Computed values

Q: What does PET-OMat-S (machine-learned potential) give for LuN2 (space group Fm-3m)?
A: The volume is 12.8 Å³/atom.

Q: What does DFT-PBEsol give for Ag4SO (space group P-43m)?
A: The density is 6.370 g/cm³, the mean distance to the nearest neighbour is 2.090 Å, the mean distance from O to its 4 nearest neighbours is 2.052 Å and the mean distance from S to its 4 nearest neighbours is 2.278 Å.